First-principles data

Crystal & Symmetry & Case & Theory & Result & observed \\
\hline
Ge$_{4}$Se$_{3}$S & Pm & - & r²SCAN+rVV10 & net moment 0.00 μB per atom & - \\
CoGe & Pm$\bar{3}$m & - & MACE-MPA-0 (machine-learned potential) & bulk modulus 183 GPa & - \\
SrNiSn$_{3}$ & I4mm & (112) surface plane, non-spin-polarized & GGA-PBE & surface energy 0.58 J/m² & - \\
TiC & Fm$\bar{3}$m & in the ZrC lattice & GGA-PBEsol & electron-phonon coupling constant λ 0.837; electrons' mean free path at 300 K 3.229 nm & - \\
Ni$_{6}$GaSi$_{2}$ & P$\bar{6}$2m & - & r2SCAN meta-GGA & volume 10.9 Å³ per atom & - \\
ZnGeN$_{2}$ & I$\bar{4}$2d & - & r²SCAN+rVV10 & net moment 0.00 μB per atom & - \\
GeNCl & Pmmn & - & r²SCAN+D4 & calculated band gap 2.33 eV & - \\
PtCuAl & P3m1 & - & GGA-PBEsol & elastic Debye temperature 318.3 K & - \\
alpha-cristobalite SiO$_{2}$ & - & - & GGA-PBEsol & mean electron mass 0.54 electron masses & SiO2 (amorphous): electron mass = 0.5 m_e (film, tunnelling effective mass, thermally grown thin oxide, Fowler-Nordheim tunnelling) \\
Al$_{2}$AsSb & R3m & - & PBE0@PBE & calculated smallest direct gap 1.581 eV & - \\
Pb$_{2}$PdBr$_{6}$ & P2$_{1}$/c & - & HSE06 hybrid DFT & calculated least direct gap 1.89 eV & - \\
CaPd$_{2}$Zn$_{3}$ & P6/mmm & - & GGA-PBEsol & phonon-limited resistivity at 300 K along the best direction 6.20 μΩ cm; ratio of the highest to the lowest resistivity by direction 2.24; resistivity at 300 K of a square wire 8 nm wide 14.0 μΩ cm & - \\
CeScS$_{2}$ & R$\bar{3}$m & - & GGA-PBE & shear modulus 46 GPa; Young's modulus 117 GPa & - \\
AlGa$_{3}$O$_{6}$ & R3 & - & GGA-PBE & lattice constant a 5.001 Å; lattice constant c 13.51 Å; density 5.656 g/cm³; mean distance to the nearest neighbour 1.927 Å; shortest distance from O to its first shell of neighbours 1.897 Å; longest distance from O to its first shell of neighbours 2.128 Å & - \\
TiNbAl$_{2}$ & I4/mmm & - & PET-OMat-S (machine-learned potential) & elastic constant C44 117.1 GPa; Poisson's ratio (Hill average) 0.278 & - \\
Mn3Ta6O11 & P-3m1 & - & r²SCAN+U & volume 11.8 Å³ per atom & - \\